DFT results

Ag₃AsSe₄ [Pmn2₁, no. 31]
functional: an optimally tuned hybrid (PBE-based)
tuned SR EXX fraction: 27.1 %
spread of the Wannier function used for tuning: 2.47 Å²

rock-salt SrO [Fm-3m]
functional: an optimally tuned hybrid (PBE-based)
tuned SR EXX fraction: 26.5 %
spread of the Wannier function used for tuning: 1.36 Å²